{"compound": "monoclinic BaMnNpO₅", "space_group": "C2/c, monoclinic", "method": "r2SCAN+U", "abs(m_spin) on Mn (SOC) [Bohr magnetons]": 3.96, "abs(m_spin) on Np (SOC) [Bohr magnetons]": 1.13, "spin contribution to the total magnetic moment with SOC [μB per formula unit]": 5.94}
{"compound": "4H-silicon carbide", "space_group": "P6₃mc, hexagonal", "system": "arsenic dopant on a carbon site, site 2b at 1/3 2/3 0.44", "lab value": "SiC (4H, P63mc): defect level below the conduction band = 127 meV (for As, donor, cubic site)", "method": "r2SCAN with HSE06 band edges", "remark": "further charges may be stable", "donor level (0/+) below Ec [eV]": 0.05}
{"compound": "CuNi2O4", "space_group": "Fd-3m", "method": "DFT (r2SCAN)", "mean atomic volume [A^3/atom]": 9.5}
{"compound": "trigonal BaO₆PdRu", "space_group": "P312, trigonal", "method": "DFT (r2SCAN)", "Vzz(Ba) [×10²¹ V/m²]": -8.48, "quadrupole asymmetry parameter for barium": 0.26, "absolute value of eQV_zz/h at the barium nucleus [MHz]": 48.4, "maximum barium nuclear quadrupole resonance (NQR) frequency [MHz]": 24.5, "Vzz(Ru) [×10²¹ V/m²]": 6.12, "quadrupole asymmetry parameter for ruthenium": 0.76}
{"compound": "trigonal CN₅Ti₆", "space_group": "P3̄1m, trigonal", "method": "DFT (r2SCAN)", "formation energy [eV atom⁻¹]": -1.66}
{"compound": "monoclinic Ca₂MoNbO₆", "space_group": "P2₁/c, monoclinic", "method": "r2SCAN+U", "electron band mass [m₀]": 1.00}
{"compound": "monoclinic InORb", "space_group": "C2/m, monoclinic", "method": "r2SCAN+rVV10", "average net Bader charge per Rb atom [e]": 0.76, "average net Bader charge per In atom [e]": 0.58, "average net Bader charge per O atom [e]": -1.35}
{"compound": "MgCu2Zn3", "space_group": "Cmcm", "method": "DFT (r2SCAN)", "real part of the dielectric function at 633 nm": -21, "imaginary dielectric function ε2(633 nm)": 22}
{"compound": "Ag2Ga2TeS3", "space_group": "C2", "system": "holes", "method": "r2SCAN + spin-orbit coupling", "Seebeck coefficient (1e+18 cm⁻³ doping, 900 K) [uV/K]": 765, "Seebeck coefficient (1e+19 cm⁻³ doping, 900 K) [uV/K]": 575, "Seebeck coefficient (1e+20 cm⁻³ doping, 900 K) [uV/K]": 378, "Seebeck coefficient (1e+21 cm⁻³ doping, 900 K) [uV/K]": 192}
{"compound": "NiRuAs", "space_group": "P21/m", "method": "DFT (r2SCAN)", "density of states at the Fermi level [per eV per atom]": 0.53}
{"compound": "SrAg2NiCl8", "space_group": "P2/m", "method": "hybrid DFT (HSE06)", "highest Ni on-site moment magnitude within atom-centered spheres [Bohr magnetons]": 1.61, "highest Ag on-site moment magnitude within atom-centered spheres [Bohr magnetons]": 0.33, "highest Cl on-site moment magnitude within atom-centered spheres [Bohr magnetons]": 0.17}
{"compound": "La2NiSnO6", "space_group": "P21/c", "method": "r2SCAN+U", "highest spin moment in any atom-centred sphere [Bohr magnetons]": 1.71, "stabilization energy of the best altermagnetic state over the best competing magnetic state [meV per magnetic atom]": -0.4}
{"compound": "monoclinic Br₄O₃Pa₂", "space_group": "C2/m, monoclinic", "method": "r2SCAN+rVV10", "distance to the convex hull [meV per atom]": 35, "cohesive energy Ec [eV atom⁻¹]": 5.81, "D_calc [g cm⁻³]": 6.71, "spin-orbit-corrected formation energy per atom [eV atom⁻¹]": -2.692}
{"compound": "orthorhombic CuNb₁₂Sn₃", "space_group": "Pmmm, orthorhombic", "system": "119Sn Mössbauer parameters", "method": "DFT (r2SCAN)", "average isomer shift relative to CaSnO₃ or SnO₂ [mm/s]": 1.42}
{"compound": "rhombohedral SbScSe₃", "space_group": "R3m, rhombohedral", "method": "HSE06 with spin-orbit coupling", "HSE06 direct–fundamental gap difference including SOC [eV]": 0.00, "spin–orbit lowering of the HSE06 gap Eg [eV]": 0.26}
{"compound": "monoclinic HfSe₃ (hafnium triselenide)", "space_group": "P2₁/m, monoclinic", "system": "nitrogen dopant on a selenium site, site 2e at 0.61 0.25 0.83, in the growth that favours it most", "method": "r2SCAN+rVV10 with HSE06 band edges", "E_f(q = +1, EF = E_VBM) [eV]": 2.91, "E_f(q = 0, EF = E_VBM) [eV]": 2.82, "E_f(q = -1, EF = E_VBM) [eV]": 3.20}
{"compound": "rhombohedral AmCl₆Fr", "space_group": "R3̄m, rhombohedral", "method": "r2SCAN+rVV10", "formation energy [eV atom⁻¹]": -1.78}
{"compound": "CaGa4O7", "space_group": "C2/c", "method": "hybrid DFT (HSE06)", "computed Eg (direct) [eV]": 4.45, "D_calc [g cm⁻³]": 4.38, "energy above the convex hull of competing phases [meV per atom]": -21}
{"compound": "rhombohedral O₆VY₃", "space_group": "R3̄, rhombohedral", "system": "at 600 K", "method": "r2SCAN+U", "lattice thermal conductivity along the a axis within a single 100 nm grain [W/(m·K)]": 2.4, "lattice thermal conductivity κL of an individual 100 nm crystallite along the b axis [W/(m·K)]": 2.4, "c-axis κph within one 100 nm crystallite [W/(m·K)]": 2.1}
{"compound": "Nb₅Te₄ (110) [I4/m]/lanthanum copper oxyselenide (100) [P4/nmm] stack", "method": "r2SCAN+rVV10 with HSE06 band edges", "remark": "this method failed a lab check: a barrier's change between two metals on one substrate", "Schottky barrier height for electrons [eV]": 1.38, "Schottky barrier height for holes [eV]": 1.25}
{"compound": "monoclinic AlBi₂O₆Sc", "space_group": "P2₁/c, monoclinic", "system": "n-type carriers", "method": "r2SCAN + spin-orbit coupling", "Seebeck coefficient (1e+18 cm⁻³ doping, 600 K) [uV/K]": -725, "Seebeck coefficient (1e+19 cm⁻³ doping, 600 K) [uV/K]": -527, "Seebeck coefficient (1e+20 cm⁻³ doping, 600 K) [uV/K]": -334, "Seebeck coefficient (1e+21 cm⁻³ doping, 600 K) [uV/K]": -164}
{"compound": "Er3Au3Sb4", "space_group": "I-43d", "system": "at 600 K", "method": "DFT (r2SCAN)", "50% thermal conductivity accumulation frequency [1/cm]": 25, "90% thermal conductivity accumulation frequency [1/cm]": 69}
{"compound": "rhombohedral BaBi₃Fe₃O₁₂Ti", "space_group": "R3, rhombohedral", "method": "r2SCAN+U", "D_calc [g cm⁻³]": 7.64, "energy above the convex hull of competing phases [meV per atom]": 20}
{"compound": "rhombohedral MgO₆PtSc₂", "space_group": "R3̄, rhombohedral", "method": "DFT (r2SCAN)", "number of electrons in occupied 5d states per Pt atom": 7.6, "platinum 5d band centre (filled states only, valence band top at zero) [eV]": -3.64, "number of electrons in occupied 3d states per Sc atom": 1.2, "scandium 3d band centre (filled states only, valence band top at zero) [eV]": -3.42, "number of electrons in occupied 2p states per O atom": 5.0, "oxygen 2p band centre (filled states only, valence band top at zero) [eV]": -3.17}
{"compound": "ScPdZn", "space_group": "I4mm", "method": "DFT (r2SCAN)", "imaginary dielectric function ε2 (interband only) at 3 eV": 11, "imaginary dielectric function ε2 (interband only) at 5 eV": 9.8}
{"compound": "tetragonal AsBi₃KRb₃Sr₄", "space_group": "I4mm, tetragonal", "method": "PET-OMat-S (machine-learned potential)", "max. Γ phonon freq. (computed cell) [1/cm]": 144.4, "alloy formation enthalpy from the I4mm parent compounds KRb₃Sr₄Bi₄ and KRb₃Sr₄As₄ [meV per atom]": 8.059}
{"compound": "orthorhombic Ga₂Sb₂Y₅", "space_group": "Cmce, orthorhombic", "system": "121Sb Mössbauer parameters", "method": "r2SCAN+rVV10", "δIS (Sb, rel. to InSb) [mm/s]": 1.52, "signed quadrupole coupling constant (QCC) of Sb [mm/s]": -0.83, "Vzz(Sb) [×10²¹ V/m²]": 1.90, "quadrupole asymmetry parameter for antimony": 0.72}
{"compound": "monoclinic SnTe₄Y₄", "space_group": "C2/m, monoclinic", "system": "n-type carriers", "method": "HSE06 + spin-orbit coupling", "maximum PF/τ at 300 K [×10¹⁰ W/(m K² s)]": 4.9, "maximum PF/τ at 600 K [×10¹⁰ W/(m K² s)]": 17, "maximum PF/τ at 900 K [×10¹⁰ W/(m K² s)]": 32}
{"compound": "cubic FeH₈Li₆", "space_group": "Fm3̄m, cubic", "method": "DFT (r2SCAN)", "electron band mass [m₀]": 0.79}
{"compound": "orthorhombic Ag₂PdCl₄ (silver tetrachloropalladate)", "space_group": "Cmce, orthorhombic", "method": "DFT (r2SCAN)", "remark": "has imaginary modes", "frequency of the most unstable phonon mode [1/cm]": -17, "highest phonon frequency ω_max [1/cm]": 325, "highest long-wavelength LO phonon frequency ωLO [1/cm]": 325}
{"compound": "rhombohedral CrNi₅O₂₄P₆", "space_group": "R3, rhombohedral", "method": "r2SCAN+U", "distance to the convex hull [meV per atom]": 131, "D_calc [g cm⁻³]": 3.62}
{"compound": "monoclinic Br₆CsTl₅", "space_group": "C2/m, monoclinic", "method": "r2SCAN+rVV10", "bromine 4p band centre (filled states only, valence band top at zero) [eV]": -1.75}